Within r2SCAN+rVV10, Fm-3m PbF2(110) on P42/mnm TiO2(110) is found to have a work of separation of 0.808 J/m², a shortest distance across of 1.91 Å and an interface dipole of -1.76 eV.
Within r²SCAN, octalithium stannate [R-3] is found to have a field gradient Vzz (Sn) of -1.50 ×10²¹ V/m², a field gradient's asymmetry (Sn) of 0.00, a field gradient Vzz (O) of 5.15 ×10²¹ V/m², a field gradient's asymmetry (O) of 0.21, a quadrupole coupling size (O) of 3.19 MHz and a highest NQR line (O) of 0.949 MHz.
Within r²SCAN, Sr4InGa2 [R-3m] is found to have a nearest neighbours (Sr–Ga) of 3.37 Å and a nearest neighbours (Sr–In) of 3.43 Å.
Within r²SCAN, a single niobium impurity atom in IrPdB [Fdd2] (remark: it replaces Pd) is found to have a heat of solution at saturation of 0.35 eV and a change of volume of 2.7 Å³ per solute atom.
Within r²SCAN, CsInSi7Te12 [P1] (temperature: 300) is found to have a lattice thermal conductivity along c at 300 K by the Boltzmann equation in r2SCAN of 0.18 W/(m K).
Within PBEsol, a 2D slab of ordered GeS0.5Se0.5 (remark: without LO-TO splitting) is found to have a highest zone-center phonon of 312 cm-1.
Within HSE06, ordered Cd0.2Zn0.8Se0.2Te0.8 [R3m] (biaxially strained by +2.4% in the (10-10) plane) is found to have a volume of 30 Å³/atom.
Within r²SCAN, CaMg4Ag [Pmma] is found to have a field gradient Vzz (Ca) of 1.42 ×10²¹ V/m², a field gradient's asymmetry (Ca) of 0.52, a quadrupole coupling size (Ca) of 1.40 MHz, a highest NQR line (Ca) of 0.292 MHz, a field gradient Vzz (Ag) of 2.10 ×10²¹ V/m² and a field gradient's asymmetry (Ag) of 0.84.
Within ensemble Monte Carlo (on r2SCAN's valleys corrected by HSE06), AgInSnSe4 [I-4] (bands: hse06, direction: fastest, kelvin: 300, field: 100, length: 50) is found to have a maximum drift velocity of electrons of 1.35 10⁷ cm/s, a field at which electrons reach 90% of their maximum velocity of 14 kV/cm, a field at the electrons' peak velocity of 19 kV/cm, a fall of the electrons' velocity between the field of its maximum and twice that field of 26 %, a drift velocity of electrons at 100 kV/cm of 0.62 10⁷ cm/s and a mean energy of electrons at 100 kV/cm of 0.655 eV.
Within r²SCAN, Ti5Al2CN2 [R-3m] is found to have a density of 4.38 g/cm³, an energy above competing phases of 21 meV/atom, a cohesive energy of 6.00 eV/atom and a states at Fermi level of 0.43 per eV per atom.
P-type carriers in lithium lanthanum tetraphosphate [C2/c] was studied in r2SCAN + SOC (remark: The holes are so heavy that they may hop rather than move in bands, which the calculation assumes), where its Seebeck coefficient at 600 K (doping 1e+18 per cm³) equals 870 μV/K, its Seebeck coefficient at 600 K (doping 1e+19 per cm³) equals 671 μV/K, its Seebeck coefficient at 600 K (doping 1e+20 per cm³) equals 473 μV/K and its Seebeck coefficient at 600 K (doping 1e+21 per cm³) equals 274 μV/K.
Within r2SCAN with HSE06 band edges, an O interstitial in wollastonite (calcium metasilicate) [P-1] (under the most favorable growth conditions for the defect) is found to have a formation energy with Fermi level at valence band top (charge +2) of 0.75 eV, a formation energy with Fermi level at valence band top (charge +1) of 1.18 eV, a formation energy with Fermi level at valence band top (charge 0) of 2.38 eV, a formation energy with Fermi level at valence band top (charge -1) of 5.94 eV and a formation energy with Fermi level at valence band top (charge -2) of 8.94 eV.